Computed values

WC-type NbN [P-6m2] by the RPA on formation and cohesion (on PBEsol's orbitals) → formation energy by the RPA -1.21 eV per atom [measured: NbN (phase not stated): formation enthalpy -236.4 kJ/mol (298.15 K)]